{"formula": "C2H4AgN5O5", "sg": "Cc", "xc": "r2SCAN with spin–orbit coupling", "spin splitting ΔEVB [meV]": 27, "conduction-band spin splitting [meV]": 4}
{"formula": "La2YCuTe5", "sg": "Cmc2_1", "xc": "r2SCAN+rVV10", "shear modulus [GPa]": 29.2, "modulus of elasticity [GPa]": 74.6, "Poisson's ratio": 0.27, "mass density [g/cm^3]": 6.55, "K [GPa]": 54.8, "Ranganathan–Ostoja-Starzewski anisotropy index": 0.23}
{"formula": "Nd3NiAlS7", "sg": "P6_3", "xc": "r2SCAN and HSE06", "remark": "signs depend on the cell's orientation", "piezoelectric constant e14 [C m⁻²]": -0.04, "piezoelectric constant e15 [C m⁻²]": 0.10, "piezoelectric constant e31 [C m⁻²]": 0.11, "piezoelectric constant e33 [C m⁻²]": -1.08}
{"formula": "Ni2CoTi3(PO4)6", "sg": "P1", "xc": "r2SCAN+U", "electric field gradient Vzz at Co [×10²¹ V/m²]": 10.1, "Co quadrupolar asymmetry parameter ηQ": 0.24, "modulus of the cobalt nuclear quadrupole coupling e²Qq/h [MHz]": 102, "highest Co NQR frequency [MHz]": 21.8}
{"formula": "LaRhSn", "sg": "P-62m", "xc": "r2SCAN", "atomic volume [A^3/atom]": 23.0}
{"formula": "Fe2Pd9Bi", "sg": "I4/mmm", "case": "I4/mmm order with 56% unlike pairs", "xc": "SevenNet-l3i5 (machine-learned potential)", "ΔHf [eV per atom]": -0.14}
{"formula": "Ag2PdO2", "sg": "Immm", "xc": "r2SCAN", "square root of the per-axis mean-square displacement (MSD) of Ag at 298 K [angstrom]": 0.136, "square root of the per-axis mean-square displacement (MSD) of Pd at 298 K [angstrom]": 0.101, "square root of the per-axis mean-square displacement (MSD) of O at 298 K [angstrom]": 0.122}
{"formula": "LaBiO2Te", "sg": "I4mm", "xc": "MACE-MPA-0+D3(BJ) (machine-learned potential)", "Voigt–Reuss–Hill shear modulus [GPa]": 31.30, "Young's modulus (Voigt–Reuss–Hill average) [GPa]": 82.84, "C11 [GPa]": 154.8, "C12 [GPa]": 57.18, "C13 [GPa]": 49.31, "C33 [GPa]": 100.7}
{"formula": "La2MgIn", "sg": "P4/mmm", "xc": "r2SCAN", "compression modulus [GPa]": 42}
{"formula": "Fe13Pt3", "sg": "Amm2", "xc": "r2SCAN", "remark": "metallic, and in good metals electrons carry most of the heat", "B/G ratio": 3.00, "longitudinal wave velocity [km/s]": 5.08, "vt [km/s]": 2.44, "Debye sound velocity vD [km/s]": 2.75, "Debye temperature TD [K]": 351, "theoretical minimum κL [W/mK]": 1.0}
{"formula": "dinitrogen oxide (N2O)", "sg": "Pnma", "case": "pressure: 1 GPa", "xc": "HSE06+D3", "remark": "without LO-TO splitting", "maximum zone-center phonon frequency (no LO-TO splitting) [cm-1]": 2506}
{"formula": "K3La2SmTe6", "sg": "C2/m", "xc": "r2SCAN+rVV10 shifted to the HSE06 gap", "remark": "4f levels left out", "calculated absorption edge offset above Eg [eV]": 0.63, "photon energy at which the direct absorption coefficient reaches 10 μm⁻¹ [eV]": 2.86, "α_dir(589 nm) [per μm]": 0.00, "η_max of an ideal 0.5 μm thick solar cell (direct transitions only) [%]": 6.2}
{"formula": "Ba2CrO4", "sg": "Pnma", "xc": "HSE06", "electronic contribution to the dielectric constant": 3.77, "RI": 1.94, "Δn": 0.085, "reflectivity below the band gap": 0.102, "electronic polarisability [Å³ per formula unit]": 13.6}
{"formula": "shandite-type Ni3Tl2S2", "xc": "r2SCAN", "atomic volume [A^3/atom]": 17.2}
{"formula": "Ga2Al2BAs5", "sg": "R3m", "xc": "r2SCANh", "calculated largest energy gap near the Fermi level [eV]": 0.891, "calculated electronic gap between occupied and empty levels [eV]": 0.891}
{"formula": "SrPdWO6", "sg": "P312", "xc": "r2SCAN", "DOS effective mass md* of the conduction band [mₑ]": 5.4, "CB effective density of states at 300 K [per cm³]": 3.2e+20, "CB1–CB2 separation [eV]": 0.21, "effective mass of holes [mₑ]": 1.9, "m*_DOS,h [mₑ]": 2.8, "valence-band effective DOS at 300 K [per cm³]": 1.2e+20}